First-principles data

According to r2SCAN meta-GGA, rhombohedral KInC2O6 [#148] has a median optical excitation energy of 11.88 eV.
At the DFT (PBEsol) level, triclinic ordered Zn0.5Cd0.5GeP1.5As0.5 [#1] shows a median optical excitation energy of 3.441 eV.
At the DFT (PBEsol) level, monoclinic magnesium tin zinc oxide Mg2SnZnO4 [#10] (at 16 GPa) shows a median optical excitation energy of 4.750 eV.